Q: What does r²SCAN give for diamond(111) with a HfN overlayer?
A: The specific interface energy γ$_i$ is 2.43 J m-2.

Task: estimate the r²SCAN result for the 119Sn Mössbauer spectrum of La4IrSn in P21/m.
Answer: Sn Mössbauer isomer shift with respect to CaSnO$_3$ or SnO$_2$ 1.94 mm/s

Task: estimate the r2SCAN with HSE06 band edges result for Nb on Zr's site in Sr7Zr(BO3)6 in R-3.
Answer: number of unpaired electrons per defect of charge +1 0.00, number of unpaired electrons per defect of charge 0 1, number of unpaired electrons per defect of charge -1 2 and number of unpaired electrons per defect of charge -2 3

Q: What does r²SCAN give for SrZnB2O5 in C2 (remark: signs depend on the cell's orientation)?
A: The electronic contribution to the Pockels coefficient r$_{41}$ is 0.51 pm/V, the electronic contribution to the Pockels coefficient r$_{52}$ is 0.52 pm/V, the electronic contribution to the Pockels coefficient r$_{12}$ is -0.62 pm/V, the electronic contribution to the Pockels coefficient r$_{32}$ is -0.37 pm/V, the electronic contribution to the Pockels coefficient r$_{63}$ is 0.47 pm/V and the electronic contribution to the Pockels coefficient r$_{61}$ is -0.62 pm/V.

Task: estimate the r²SCAN result for InAu$_8$Mg$_2$ in Immm.
Answer: mean imaginary part of the interband dielectric function from 800 to 2500 nm 59

Q: What does r²SCAN give for Pd$_2$SrGe in P6$_3$/mmc?
A: The perceptual lightness L* is 76, the a* value is 3, the CIELAB b* is 7 and the C*$_{ab}$ is 8.

Task: estimate the r2SCAN+U result for FeMg$_3$Si$_4$O$_{12}$ in Pm.
Answer: E$_{form}$ -2.8 eV/atom

Task: estimate the r2SCAN with HSE06 band edges result for a vacant oxygen site in beta-BeO (Δμ at the growth limit of lowest defect ΔH$_f$) (remark: further charges may be stable).
Answer: E$_{form}$ (E$_F$ at midgap) 1.93 eV